Within r2SCAN, Sr8InSn2 (C2/m) is found to have a unit cell volume (22 atoms) of 911.7 Å³.